* Al2Pd8Se [P4/mmm, No. 123]: r²SCAN electron occupation of the 4d subshell per palladium atom 9.3, band center ε_4d − EF of occupied Pd states -3.00 eV, electron occupation of the 3p subshell per aluminum atom 1.9, band center ε_3p − EF of occupied Al states -4.01 eV, electron occupation of the 4p subshell per selenium atom 4.3, band center ε_4p − EF of occupied Se states -5.46 eV
* GaMg4Sn5 [P4/mmm, No. 123]: r²SCAN (remark: metallic, and in good metals electrons carry most of the heat) K/G 4.36, longitudinal speed of sound 3.49 km s⁻¹, transverse sound velocity 1.46 km s⁻¹, average sound speed v_avg 1.66 km s⁻¹, ΘD 172 K, lower limit of lattice thermal conductivity 0.44 W m-1 K-1
* F5O2V3 [Immm, No. 71]: r2SCAN+U C44 7.7 GPa, C55 5.2 GPa, C66 37.8 GPa
* Fd-3m MgAl2O4(100) on I-42m Cu2CdGeSe4(001): r2SCAN+rVV10 shortest distance across the interface 1.89 Å
* FeNi4 [Immm, No. 71]: r²SCAN spectral reflectance R(λ) at 450 nm 66 %, spectral reflectance R(λ) at 550 nm 65 %, spectral reflectance R(λ) at 633 nm 66 %, spectral reflectance R(λ) at 650 nm 66 %
* CaGeIr [P4/nmm, No. 129]: r²SCAN magnitude of e²qQ/h at the Ge site 10.6 MHz, highest ν_NQR(Ge) 1.77 MHz
* BaMo2O16P4 [P2_1/c, No. 14]: r2SCAN+U rms vibrational amplitude of barium along a single axis at T = 298 K 0.141 Å, rms vibrational amplitude of molybdenum along a single axis at T = 298 K 0.073 Å, rms vibrational amplitude of phosphorus along a single axis at T = 298 K 0.077 Å, rms vibrational amplitude of oxygen along a single axis at T = 298 K 0.111 Å
* Cl5FRb2Ru [I4mm, No. 107]: r2SCAN+rVV10 energy above the ground-state hull 12 meV per atom, E_coh per atom 3.50 eV/atom, ρ 3.39 g/cm3